First-principles data

Formula & Space group & Theory & Result \\
\hline
C14H13BrN2O2S & P-1 & r2SCAN+rVV10 & formation energy relative to the convex hull 293 meV per atom; E_coh 4.88 eV atom⁻¹; theoretical density 1.72 g/cm³ \\
TbTm3(PO4)4 & Cm & DFT-r2SCAN & formation energy relative to the convex hull 2 meV per atom; theoretical density 6.23 g/cm³ \\
Sr2LuPaO6 & P2_1/c & DFT-r2SCAN & formation energy relative to the convex hull 0.0 meV per atom; E_coh 6.78 eV atom⁻¹; theoretical density 7.38 g/cm³; formation energy E_f calculated with spin–orbit coupling (SOC) -3.659 eV atom⁻¹ \\
Cs2AgCrCl6 & P-3m1 & r2SCAN+U+rVV10 & formation energy relative to the convex hull 15 meV per atom; theoretical density 3.83 g/cm³ \\
La2SeF4 & R-3m & DFT-r2SCAN & formation energy relative to the convex hull 0.0 meV per atom; E_coh 6.01 eV atom⁻¹; theoretical density 6.10 g/cm³ \\
C11H9F3N2O3 & P-1 & r2SCAN+rVV10 & formation energy relative to the convex hull 389 meV per atom; E_coh 4.90 eV atom⁻¹; theoretical density 1.67 g/cm³ \\
K4La3NpTe8 & R-3m & r2SCAN+rVV10 & formation energy relative to the convex hull 0.0 meV per atom; E_coh 4.25 eV atom⁻¹; theoretical density 5.00 g/cm³; formation energy E_f calculated with spin–orbit coupling (SOC) -1.646 eV atom⁻¹ \\
CsK2Cu3P2 & R-3m & r2SCAN+rVV10 & formation energy relative to the convex hull 0.0 meV per atom; E_coh 3.18 eV atom⁻¹; theoretical density 4.02 g/cm³ \\